First-principles data

Q: What does r²SCAN give for Sr2Zn3Ga4Al (P-4m2)?
A: The mean interband ε2 from 800 to 2500 nm is 20.